Simulation summary

YSc (Pmma); r2SCAN meta-GGA (remark: metallic, and in good metals electrons carry most of the heat); bulk modulus divided by modulus of rigidity: 1.58; compressional wave velocity: 4.79 km/s; S-wave velocity V$_{S}$: 2.81 km/s; average speed of sound: 3.11 km/s; characteristic Debye temperature Θ: 301 K; minimum lattice thermal conductivity κ$_{min}$: 0.61 W/m·K
Sc$_{2}$TiZn (P4/mmm); r2SCAN meta-GGA (remark: metallic, and in good metals electrons carry most of the heat); bulk modulus divided by modulus of rigidity: 1.63; compressional wave velocity: 5.67 km/s; S-wave velocity V$_{S}$: 3.29 km/s; average speed of sound: 3.65 km/s; characteristic Debye temperature Θ: 401 K; minimum lattice thermal conductivity κ$_{min}$: 0.93 W/m·K